Zn2In2S5 (R3m, no. 160) / r2SCAN0 / calculated bandgap 1.66 eV [experiment: band gap = 2.65 eV (IIIa, 77 K, direct, E perpendicular to c, reflection)]
V2O3(OH) (Pm, no. 6) / r2SCAN+U / calculated minimum direct band gap 0.46 eV